First-principles data

trigonal Te in P3121
functional: r²SCAN
volume of the unit cell: 106.4 Å³
number of atoms in the cell: 3

Au₂Nb₃Ta in Imma, #74
functional: PET-MAD-S 1.6 (machine-learned potential)
volume of the unit cell: 428.3 Å³
number of formula units Z: 4
volume per atom: 17.85 Å³

AlCo₂Pd₂Ti₂Zn in P4̄m2, #115
functional: PBEsol
volume of the unit cell: 105.5 Å³
number of atoms in the cell: 8

As₂I₂SnZn₂ in P4̄m2, #115
functional: r2SCAN+rVV10
volume of the unit cell (Z = 1): 207.6 Å³

CdHgSeTe in R3m
functional: PBE+D3(BJ)
volume of the unit cell (hexagonal axes): 770.0 Å³
number of formula units Z: 6
volume per atom: 32.08 Å³

KNaSrCaI6 in R3
functional: PBEsol
volume of the unit cell (hexagonal axes): 1270 Å³
number of formula units Z: 3
volume per atom: 42.33 Å³

C₄Sn₂TiZr in P3m1, #156
functional: optPBE-vdW
volume of the unit cell: 127.1 Å³
number of formula units Z: 1

karrooite (MgTi2O5) in Cmcm
functional: r2SCAN0
volume of the unit cell: 355.8 Å³
number of atoms in the cell: 32

CHfSiW in R3m, #160
functional: r²SCAN
volume of the unit cell (hexagonal axes, Z = 3): 170.8 Å³

AuAlMo2O8 in P2
functional: PET-MAD-S 1.6 (machine-learned potential)
volume of the unit cell: 134.1 Å³
number of atoms in the cell: 12

GaB3N2As2 in Pmm2
functional: rVV10
volume of the unit cell (8 atoms): 117.6 Å³

NiPtCu6 in P4/mmm
functional: vdW-DF-cx
volume of the unit cell: 94.72 Å³
number of atoms in the cell: 8